First-principles data

[r2SCAN+rVV10 with HSE06 band edges] Nb(110) on KCl(001) (rock salt structure): n-SBH = 1.88 eV
[r²SCAN] Rh2SbTe3 (space group Pm): volume-normalized absorption cross section of a small nanosphere in water (400–700 nm) = 8.8 μm²/μm³, volume-normalized absorption cross section of a small nanosphere in water (700–1350 nm) = 3.6 μm²/μm³
[DFT-LDA] Co₃Nb (space group P6₃mc): enthalpy of formation = -0.17 eV atom⁻¹ [measured: Co3Nb (phase not stated): formation enthalpy -0.153 eV/atom (298 K)]
[r²SCAN] Y3RhAl3Ge2 (space group P-62m): closest Rh–Al contact distance = 2.65 angstrom, closest Al–Ge contact distance = 2.75 angstrom, closest Y–Rh contact distance = 2.87 angstrom
[r²SCAN] Hf₃Ca₂S₈ (space group C2/m), calculated at 300 K: cubic-to-harmonic force ratio in percent at classical thermal displacements = 18, 4ph percentage of the scattering rate of heat-carrying modes = 6, percentage of lattice thermal conductivity from wave-like tunnelling = 5
[r2SCAN with HSE06 band edges] beta-Cs₂I₄O₁₁, Ho substitutional on Cs, Wyckoff position 4e at (0.37, 0.25, 0.43), chemical potentials fixed by the host's decomposition products (remark: further charges may be stable): energy of formation for net charge +2 with the electron chemical potential at the VBM = -0.10 eV, energy of formation for net charge +1 with the electron chemical potential at the VBM = 2.65 eV, energy of formation for net charge 0 with the electron chemical potential at the VBM = 4.71 eV
[PET-OMat-S+D3(BJ) (machine-learned potential)] ordered Cs₀.₅K₀.₅MgAs (space group P4mm): ω_max(Γ) of the simulation cell = 320.2 cm⁻¹
[r2SCAN+SOC] SrCrSn2F8 (space group Pmmm): magneto-crystalline anisotropy energy density K_MCA = 0.43 MJ/m³, magnetocrystalline energy = 0.49 meV per magnetic atom
[r2SCAN+U] W₆Hf₃Si₁₀O₃₅ (space group C2) (remark: the magnetic order is undecided): net spin moment = 0.11 μ_B/atom
[r²SCAN] RuAgF₅ (space group C2/c): electron effective mass = 35.00 mₑ
[r²SCAN] Mg₂CuTeO₆ (space group P1): hole effective mass at 25° from [11̄1] = 7.0 mₑ, hole eff. mass (4° from a) = 18 mₑ, hole effective mass at 16° from [11̄1̄] = 36 mₑ
[r2SCAN+rVV10] CrPSe₄ (space group C2/m): net spin moment = 0.00 μ_B/atom
[PET-OMat-S+D3(BJ) (machine-learned potential)] SnAg₂BaS₂Se₂ (space group C2), (001)-plane biaxial strain: -2%: strain energy E_s = 3.467 meV/atom, average of the two in-plane principal stresses (tension taken as positive) = -1.067 GPa
[r2SCAN and r2SCAN+rVV10] Ca3MgTe4 (space group Cmmm): static dielectric constant κ = 14.3
[r²SCAN] Mg3PtAl3Si2 (space group P-62m): elastic constant C11 = 165 GPa, elastic constant C12 = 54.9 GPa, elastic constant C13 = 63.4 GPa, elastic constant C33 = 154 GPa, elastic constant C44 = 51.9 GPa
[r²SCAN] Na3PaGe2S6 (space group C2/m): VB1–VB2 splitting = 0.45 eV
[r²SCAN] In₂ScCa (space group P4/mmm): colour parameter L* = 79, CIE 1976 a* coordinate = -4, b* = 2, CIELAB chroma C* = 4
[r2SCAN with hybrid band edges] La₀.₆Ta₀.₄O₁.₉/ML MoS₂ insulator-semiconductor interface (remark: a learned potential made the glass; this method failed its lab check): conduction band offset (La₀.₆Ta₀.₄O₁.₉ relative to MoS₂) = 3.20 eV, valence band offset (hole barrier) = 0.585 eV
[r2SCAN+U] FeCoGe₂O₆ (space group C2/c): elastic constant C46 = 13.5 GPa
[r2SCAN+rVV10 with HSE06 band edges] ScOCl (space group Pmmn), F substitutional on O (remark: further charges may be stable): number of unpaired electrons in the +1 charge state = 0.00, number of unpaired electrons in the 0 charge state = 1, number of unpaired electrons in the -1 charge state = 0.00
[r2SCAN+U] TlBaSrYCu2O7 (space group Pm): closest Cu–O contact distance = 1.92 angstrom, closest Tl–O contact distance = 2.09 angstrom, closest Y–O contact distance = 2.39 angstrom, closest Sr–O contact distance = 2.48 angstrom, closest Ba–O contact distance = 2.69 angstrom
[r²SCAN] GaMnGe (space group P4/nmm): highest phonon frequency ω_max = 281 cm⁻¹, DOS-weighted average phonon frequency ω_av = 154 cm⁻¹, θ_D (from mean phonon frequency) = 296 K, maximum phonon gap width Δω_max = 0 cm⁻¹, zero-point energy (ZPE) = 28.7 meV/atom, mass-specific isochoric heat capacity at 298 K = 0.360 J/g·K
[r²SCAN] SnGd₂S₅ (space group Pbam): Néel temperature = 16 K, magnetic transition temperature (MFA) = 21 K, T_CW = -14 K, total magnon bandwidth W_mag = 1.7 meV, spin-wave velocity v_sw (maximum) = 0.74 km s⁻¹, smallest spin wave velocity = 0.47 km s⁻¹
[r2SCAN+rVV10] PdRb₄O₂ (space group R3̄m): basal-plane hole effective mass = 20 mₑ, c-axis hole mass m_h,c = 12 mₑ
[r²SCAN] La3MnFeS7 (space group P63), (10-10) surface, ending in half a plane of Mn over S, from the bulk band edges: surface electron affinity = 3.64 eV
[r²SCAN] Al₇Co₂Mn₂ (space group C2/m): ρλ figure of merit along the worst transport axis = 58.2 ×10⁻¹⁶ Ω m²
[r²SCAN] Ba2Pt4InSb3 (space group P-4m2): n(In 5p) per atom summed over filled states = 2.2, n(Sb 5s) per atom summed over filled states = 1.7, barycentre of the filled part of the Sb 5s band referenced to the Fermi energy = -9.91 eV, n(Sb 5p) per atom summed over filled states = 3.6, barycentre of the filled part of the Sb 5p band referenced to the Fermi energy = -3.71 eV
[GGA-PBEsol] Ca3Ni2Sn7 (space group Cmmm), wavelength: 555, thickness: 200: lowest of the three principal plasma energies = 2.83 eV, plasma frequency anisotropy ω_p,mid/ω_p,max along the principal axes = 0.98, optical reflectivity at a wavelength of 555 nm = 52 %, plasmonic quality factor −ε_1/ε_2 at 555 nm = 0.00, L* value = 78, a* = 0.00
[r²SCAN] PdNiV (space group Imm2): electric field gradient (EFG) V_zz at vanadium nuclei = -1.25 ×10²¹ V/m², asymmetry parameter of the electric field gradient at V = 0.50, V quadrupolar coupling constant C_Q (absolute value) = 1.58 MHz, frequency of the uppermost V NQR line = 0.329 MHz, electric field gradient (EFG) V_zz at nickel nuclei = 2.87 ×10²¹ V/m², asymmetry parameter of the electric field gradient at Ni = 0.51
[HSE] Y3CoNi2 (space group P4/mmm): min. optical phonon freq. at Γ (imag. as negative) = 74.40 cm⁻¹
[r2SCAN+rVV10] Cu₅V₄O₁₂ (space group C2/c): V/N = 10.3 Å^3/atom
[PBE0] beta-Ga2O3 (space group C2/m), Be on Ga's site next to a vacancy of Ga (remark: Be_Ga–v_Ga can rearrange into a lower defect): metastable trap level E_t − E_v (1-/2-) = 2.04 eV